At the HSE level, electrons in CsTbS2 in R-3m shows a Seebeck coefficient S at T = 600 K and doping concentration 1e+18 cm⁻³ of -600 μV/K, a Seebeck coefficient S at T = 600 K and doping concentration 1e+19 cm⁻³ of -403 μV/K, a Seebeck coefficient S at T = 600 K and doping concentration 1e+20 cm⁻³ of -212 μV/K and a Seebeck coefficient S at T = 600 K and doping concentration 1e+21 cm⁻³ of -69 μV/K.

At the r²SCAN level, V8Rh in I4/mmm shows a N(E$_{F}$) of 1.14 per eV per atom.